With DFT (r2SCAN), we obtain for Y5SiS5 in C2/m, #12 an E_above_hull of 0.0 meV/atom, an E_coh per atom of 5.77 eV atom⁻¹, a D(EF) of 0.19 per eV per atom, a γ_bare of 4.8 mJ/(mol K²) and a D_calc of 3.99 g/cc.